[PBEsol] CuBa2O2I [R-3m, No. 166]: shear modulus (VRH average) = 14.68 GPa, modulus of elasticity (Hill average) = 39.60 GPa, C11 = 68.23 GPa, C12 = 36.51 GPa, C13 = 29.32 GPa
[r2SCAN] V6PtAs [Pm-3]: average vanadium spin moment with its induced spin polarisation included = 0.66 μB
[r2SCAN] SnCu3In2Sb3 [Cm, No. 8], +3% uniaxial strain along [010]: a = 14.51 Å, length of lattice vector b = 4.612 Å, lattice constant c = 6.479 Å, calculated density = 7.439 g cm⁻³, average nearest-neighbor distance ⟨d_NN⟩ = 2.716 Å, minimum first-shell coordination distance d_min of Cu = 2.688 Å
[r2SCAN+rVV10] Ge5Te4Se [C2/m]: shortest Ge–Se bond length = 2.86 Å, shortest Ge–Te bond length = 2.93 Å
[r2SCAN+U] Cs3AcNp2O9 [P-3m1]: computed minimum direct band gap = 2.42 eV, computed fundamental gap including spin–orbit effects = 1.72 eV
[LDA] Sn2Rh [I4/mcm, No. 140], (101) slab, 10.6 Å film: electron work function = 4.41 eV
[r2SCAN] SrPt2In2 [I4/mmm]: electronic DOS at the Fermi energy = 0.50 per eV per atom
[r2SCAN] Ru2InSr6O12 [C2/m, No. 12]: Ru magnetic moment = 1.33 μB
[r2SCAN+rVV10] BaZnAs [C2/m]: per-atom electron population of the occupied Ba(5p) states = 6.0, occupied Ba 5p band center relative to the Fermi level = -13.93 eV, per-atom electron population of the occupied Zn(3d) states = 10, occupied Zn 3d band center relative to the Fermi level = -7.68 eV, per-atom electron population of the occupied As(4s) states = 1.8, occupied As 4s band center relative to the Fermi level = -10.60 eV
[r2SCAN+rVV10] BiGaIn [P21/m, No. 11]: CIE L* = 91, CIE 1976 a* coordinate = 0.00, b* = -2, chroma C* = 2
[r2SCAN with HSE06 band edges] CuLaS2 [P21/c, No. 14], substitutional Co impurity at the Cu site (Co_Cu), in the growth that favours it most: formation energy with the Fermi level at midgap = 0.52 eV
[r2SCAN with HSE06 band edges] Cu2Sr4O7 [P21/c, No. 14], O vacancy (V_O), site 4e at 0.0 0.51 0.77 (remark: further charges may be stable): trap level E_t − E_v (+1/0) = 1.28 eV, trap depth E_c − E_t (+1/0) = 0.89 eV
[rev-vdW-DF2] H3CdSBr3 [P1, No. 1], on the lattice of H3CdSI3: computed direct band gap = 2.506 eV
[r2SCAN] Al4PdLaGe2 [R-3m, No. 166]: real part of the relative permittivity at 633 nm = 12, Im(ε) at 633 nm = 26
[r2SCAN+rVV10] Rb2Li2TiS4 [P42/mcm]: basal-plane hole effective mass = 1.5 m_e, hole eff. mass (c direction) = 1.1 m_e
[r2SCAN] NbW3Fe8 [P3m1]: Bader volume averaged over Nb sites = 13.8 Å3, Bader volume averaged over W sites = 17.0 Å3, Bader volume averaged over Fe sites = 11.6 Å3
[r2SCAN+rVV10] Hf3Si2(110) (P4/mbm) on a Sr2Nb2O7(010) (Cmc21) substrate: minimum atom–atom distance between film and substrate = 1.97 Å, interface dipole barrier = 0.55 eV
[r2SCAN] AlPtO2 [P63/mmc, No. 194]: electric field gradient V_zz at Al = 0.94 ×10²¹ V/m², (V_xx − V_yy)/V_zz at the Al site = 0.00, Al NQCC (absolute value) = 3.33 MHz, highest Al NQR frequency = 0.998 MHz, electric field gradient V_zz at O = 6.88 ×10²¹ V/m², (V_xx − V_yy)/V_zz at the O site = 0.00
[r2SCAN] ZnNiSi [P4/nmm, No. 129]: bare plasma frequency ω_pl = 6.57 eV, Fermi velocity v_F (rms) = 6.84 ×10⁵ m/s, resistivity–mean free path product (ρλ) = 8.13 ×10⁻¹⁶ Ω m², lowest plasma frequency ω_p = 6.31 eV, ħω_p (max) = 6.69 eV, ρ_0λ along the best axis = 7.64 ×10⁻¹⁶ Ω m²
[mBEEF] AlCuSrN [P4/nmm, No. 129] (remark: doubtful: it includes the strain energy of another functional's geometry): formation energy = -0.60 eV/atom
[HSE06] Cs2Pb2Br3Cl3 [Cm]: volume = 37.5 Å3/atom
[PBEsol] Al8Ni4CuCo [P2/m, No. 10]: formation energy = -0.55 eV/atom
[r2SCAN+rVV10] Cd2Sn2STe2Se [Pm, No. 6]: lowest zone-center optical phonon frequency (negative if imaginary) = 26.71 cm^-1
[revPBE] Ti6Na2O13 [C2/m, No. 12]: computed minimum direct band gap = 2.98 eV [expt.: band gap = 3.5 eV (powder)]
[r2SCAN] ScY3As4 [Cmmm, No. 65]: electric field gradient V_zz at Sc = -0.09 ×10²¹ V/m², (V_xx − V_yy)/V_zz at the Sc site = 0.08, Sc NQCC (absolute value) = 0.484 MHz, highest Sc NQR frequency = 0.104 MHz
[r2SCAN with HSE06 band edges] Al4Y4O11 [P1, No. 1], O vacancy (V_O), site 1a at 0.22 0.84 0.71 (remark: The perfect crystal gains by a distortion that a defect or a carrier set off in another calculation, so it is probably unstable at 0 K, and these numbers are for the undistorted form): zero-phonon transition energy for hole capture by the q = -1 defect = 2.08 eV, Franck–Condon shift for hole capture at charge -1 = 0.66 eV, average phonon energy ⟨ħω⟩ for hole trapping at a defect of charge -1 = 57 meV, Huang–Rhys factor (lower bound) for hole capture in the -1 charge state = 11.6, classical barrier height E_b for nonradiative h⁺ capture at q = -1 = 0.77 eV, emission peak energy for radiative hole capture in charge state -1 = 1.43 eV
[r2SCAN] Li3TlN4O12 [R32, No. 155]: electron effective mass = 8.50 m_e
[r2SCAN+rVV10 with HSE06 band edges] AgCuS(100) (Cmcm) on top of NaYS2(0001) (R-3m), fit 2: band offset VBM(AgCuS) − VBM(NaYS2) = 0.827 eV, band offset CBM(AgCuS) − CBM(NaYS2) = -1.23 eV
[r2SCAN] Hg2Y [P6/mmm, No. 191]: electric field gradient V_zz at Y = -2.22 ×10²¹ V/m², (V_xx − V_yy)/V_zz at the Y site = 0.00
[PBEsol+DMFT] Ga3AlCo2 [Pn-3m, No. 224]: maximum dynamically screened moment of a d shell in the paramagnetic state = 0.155 μB, largest instantaneous d-shell moment m_inst = 1.340 μB, quasiparticle mass renormalisation = 1.296
[PET-OMat-S (machine-learned potential)] FePd8CuNi [Cm]: volume = 14.4 Å3/atom
[rVV10] MnGeCl4 [C2/m, No. 12] (remark: doubtful): electron effective mass = 2.18 m_e